- FeNiPd in No. 44: DFT-LDA volume of the unit cell 71.18 Å³, number of formula units Z 2
- AuLuSn in No. 216: PW91 volume of the unit cell (Z = 4) 294.8 Å³